Ge/GaAs0.6875Sb0.3125 heterojunction, coherently strained to (110)-oriented In0.3125Al0.25Ga0.4375As | HSE06+SOC (remark: this method failed a lab check: barrier for electrons) | electron barrier from the first layer into the second 0.272 eV
Ca-Ag compound CaAg5 (F-43m) | r2SCAN | absorption of a small sphere in water (400 to 700 nm) 41 μm²/μm³ | absorption of a small sphere in water (700 to 1350 nm) 2.8 μm²/μm³
NbWGe (P4/nmm) | revTPSS | volume 16 Å³ per atom
ZrCr2CP (Cmcm) | r2SCAN | field gradient Vzz (Zr) 4.10 ×10²¹ V/m² | field gradient's asymmetry (Zr) 0.05 | quadrupole coupling size (Zr) 17.4 MHz | highest NQR line (Zr) 5.23 MHz | field gradient Vzz (Cr) -2.64 ×10²¹ V/m² | field gradient's asymmetry (Cr) 0.54
SrCu2GeSe4 (Ama2) | r2SCAN | energy above hull 12 meV/atom | cohesive energy 3.76 eV/atom | density 5.24 g/cm³ [experiment: density 5.279 g/cm³ (orthorhombic, single crystal, from X-ray cell)]
C16H11MnN4O3 (P-1) | r2SCAN+SOC | valence spin splitting 0.00 meV | valence spin splitting coefficient α 0.00 eV Å | conduction spin splitting 0.00 meV | conduction spin splitting coefficient α 0.00 eV Å
BeSiP2(101) slab (C222) | r2SCAN | surface energy 1.2 J/m²
Pt-Ag-In compound PtAgIn4 (P4/mmm) | r2SCAN | shear modulus 26.4 GPa | Young's modulus 71.1 GPa | Poisson ratio 0.35 | density 9.23 g/cm³ | hydrostatic bulk modulus 77.1 GPa | universal anisotropy index 0.12
Ti3CrRh2 (Cmmm) | r2SCAN | volume 14 Å³ per atom
BaYAuSeS2 (Cmcm) | r2SCAN+rVV10 | electron density of states mass 1.6 m_e | effective density of conduction states at 300 K 4.8e+19 per cm³ | distance to the next conduction band 0.03 eV | hole mass 0.98 m_e | hole density of states mass 1.5 m_e | effective density of valence states at 300 K 4.4e+19 per cm³
Zr-Ta-Nb compound ZrTaNb2 (Fm-3m) | r2SCAN | plasma frequency 7.53 eV | rms Fermi velocity 5.02 ×10⁵ m/s | resistivity times mean free path 4.69 ×10⁻¹⁶ Ω m²
Mn9(PO4)8 (P-1) | r2SCAN+U | formation energy -2.3 eV per atom
Rh3CuGa4 (I4/mmm) | r2SCAN | colour CIELAB (L*) 76 | colour CIELAB (a*) 4 | colour CIELAB (b*) 5 | colour CIELAB (C*) 7
Sc-Ir-Ru compound ScIrRu2 (P4/mmm) | PBEsol (remark: without LO-TO splitting) | highest zone-center phonon frequency 273 cm⁻¹
Y-Mn-Ga compound Y3Mn2Ga9 (Immm) | r2SCAN (remark: metallic, and in good metals electrons carry most of the heat) | bulk over shear modulus 1.40 | longitudinal sound speed 5.00 km/s | transverse sound speed 3.02 km/s | mean sound speed 3.34 km/s | Debye temperature 379 K | minimum lattice thermal conductivity 0.89 W/(m K)
SiSeS (Ima2) | r2SCAN+rVV10 | distance to the next valence band 0.73 eV
strontium palladium arsenide SrPd2As2 (I4/mmm), (103) facet, outermost layer Pd, subsurface As | r2SCAN | surface energy 0.6 J/m²
strontium sulfide SrS3 (P-42_1m), neutral S vacancy (VS), Wyckoff position 2c at (0, 0.5, 0.19), S-rich limit | r2SCAN | change of net moment 0.0 μB
titanium tin oxide TiSnO4 (Cm), Al on the Sn site (AlSn), Wyckoff 2a (0.68, 0, 0.15), at the chemical potential limit that most favors the defect | r2SCAN with HSE06 band edges | formation energy with Fermi level at valence band top (charge +1) 1.55 eV | formation energy with Fermi level at valence band top (charge 0) 1.71 eV | formation energy with Fermi level at valence band top (charge -1) 2.28 eV
DyPS4 (I4_1/acd) | r2SCAN | electron mass (in the ab plane) 1.9 m_e | electron mass (along c) 1.5 m_e
ZnS (P3m1) | r2SCAN | hole mass (in the ab plane) 1.0 m_e | hole mass (along c) 1.7 m_e [experiment: ZnS (wurtzite, P63mc): hole mass 1.4 m_e (along c, top valence band (Γ9), approximate); ZnS (α, P63mc): hole mass 0.5 m_e (in the basal plane)]
Ti4Fe5Ga (P4/mmm), (101) surface, 5.7 Å film | r2SCAN (remark: doubtful) | mean distance to the nearest neighbour 2.492 Å | distance between the film's outermost nuclei 5.306 Å | shortest distance between two atoms 2.437 Å
Ir-Ga-Sn compound Ir2Ga2Sn (P-3m1) | HSE06 | density of states within about 0.2 eV of the Fermi level 0.354 states/eV per atom | shear modulus (Hill average) 51.14 GPa | Young's modulus (Hill average) 139.7 GPa | elastic constant C11 248.2 GPa | elastic constant C12 121.9 GPa | elastic constant C13 134.4 GPa
CuCr3O8 (C2/m) | r2SCAN+U and PBEsol+U | electronic permittivity 10.9 | ionic permittivity 5.85 | refractive index 3.30 | birefringence 0.909 | reflectance below the gap 0.286 | electronic polarisability 25.8 Å³ per formula unit